Q: What does EAM (force field) give for AlMo₅W₃ (Imm2)?
A: The cell volume is 287.1 Å³ and the number of formula units Z is 2.

Task: estimate the PET-OMAD-S (machine-learned potential) result for NaIrSe₂ (R-3m).
Answer: volume of the unit cell (hexagonal axes, Z = 3) 241.8 Å³

Task: estimate the r²SCAN+U result for GdAlWO6 (P-31c).
Answer: unit cell volume 216.4 Å³, number of atoms in the cell 18 and volume per atom 12.02 Å³

Task: estimate the rev-vdW-DF2 result for GeSnO2 (P4mm).
Answer: volume of the conventional unit cell (4 atoms) 64.05 Å³

Task: estimate the PBEsol result for Sn₂Ge₅Te₇ (C2/m).
Answer: unit cell volume (Z = 2) 758.7 Å³

Q: What does PBE give for TaNb2B2 (P4/mbm)?
A: The unit cell volume is 127.5 Å³ and the number of formula units Z is 2.

Task: estimate the r²SCAN+rVV10 result for NaTl₃Se₄ (P4/mcc).
Answer: unit-cell volume (16 atoms) 430.6 Å³

Task: estimate the rSCAN result for ordered Ga₀.₇₅In₀.₂₅Sb (P-43m).
Answer: unit-cell volume (8 atoms) 242.5 Å³ and volume per atom 30.31 Å³

Q: What does PBEsol give for Sc₅GaN₆ (P2/m)?
A: The unit cell volume (Z = 1) is 130.6 Å³.

Q: What does PET-OMAD-S (machine-learned potential) give for Sc₂GeSiO₇ (Cm)?
A: The unit-cell volume is 262.4 Å³ and the number of atoms in the cell is 22.

Task: estimate the HSE06+D3(BJ) result for TiPtS₃Se (P3m1).
Answer: volume of the conventional unit cell 110.3 Å³ and number of formula units Z 1

Q: What does HSE06 give for Ca₂NbO₄ (I4/mmm)?
A: The cell volume V (Z = 2) is 187.5 Å³.

Q: What does r²SCAN+U+rVV10 give for TiTaF₇ (I4/mmm)?
A: The cell volume (36 atoms) is 445.0 Å³.

Task: estimate the HSEsol+SOC result for HfAuZn₂ (Fm-3m).
Answer: cell volume 254.6 Å³ and number of formula units Z 4

Q: What does PBEsol give for In₃GaAl₂N₆ (P3m1)?
A: The cell volume V is 156.9 Å³, the number of formula units Z is 1 and the volume per atom is 13.08 Å³.

Q: What does optB88-vdW give for AgCd₂InSe₄ (I-42m)?
A: The unit-cell volume is 476.0 Å³, the number of atoms in the cell is 16 and the volume per atom is 29.75 Å³.

Q: What does r²SCAN give for TlRuOsO₆ (Ima2)?
A: The unit cell volume is 514.8 Å³ and the number of formula units Z is 4.

Q: What does PBEsol give for AlB2-type tungsten diboride (P6/mmm)?
A: The unit-cell volume (Z = 1) is 26.05 Å³.

Q: What does PBEsol give for MnPtNi₄ (P2/m)?
A: The unit cell volume (Z = 1) is 69.33 Å³.

Task: estimate the r²SCAN result for In₃GaN₄ (R3m).
Answer: cell volume (hexagonal axes) 350.3 Å³ and number of formula units Z 3

Q: What does MACE-MPA-0 (machine-learned potential) give for InAl2C (P63/mmc)?
A: The unit-cell volume is 121.9 Å³ and the number of atoms in the cell is 8.

Task: estimate the r²SCAN result for Al4C2Si (R3m).
Answer: volume of the conventional unit cell (hexagonal axes, 21 atoms) 289.7 Å³

Task: estimate the r²SCAN result for MgMnSi (Pnma).
Answer: cell volume (Z = 4) 196.8 Å³ and volume per atom 16.40 Å³

Task: estimate the SevenNet-0+D3(BJ) (machine-learned potential) result for barium platinate (P6₃mc).
Answer: volume of the conventional unit cell (Z = 2) 156.5 Å³ and volume per atom 15.65 Å³

Q: What does r²SCAN give for Ni2Nb2Si3Ge (P4mm)?
A: The conventional cell volume is 108.5 Å³, the number of formula units Z is 1 and the volume per atom is 13.56 Å³.

Q: What does PBEsol give for Al₃PAs₂ (Imm2)?
A: The unit cell volume (12 atoms) is 264.1 Å³.

Q: What does r²SCAN+rVV10 give for barium ditelluride (C2/m)?
A: The conventional cell volume is 232.6 Å³ and the number of formula units Z is 2.

Q: What does r²SCAN+rVV10 give for ordered Mg₀.₁₂₅Cd₀.₈₇₅S₀.₁₂₅Se₀.₈₇₅ (P3m1)?
A: The volume of the conventional unit cell (16 atoms) is 442.8 Å³.

Task: estimate the r²SCAN result for HgMn₄PaS₈ (R3m).
Answer: unit cell volume (hexagonal axes) 900.5 Å³ and number of formula units Z 3

Task: estimate the r²SCAN result for CoCrH6 (R-3).
Answer: unit-cell volume (hexagonal axes, Z = 3) 153.5 Å³

Task: estimate the Stillinger-Weber (force field) result for ordered CdSe₀.₂Te₀.₈ (I-4m2).
Answer: unit cell volume (20 atoms) 653.2 Å³

Q: What does HSE06 give for Ca₆AgAuSn₄ (I4/mmm)?
A: The unit-cell volume (Z = 2) is 650.4 Å³.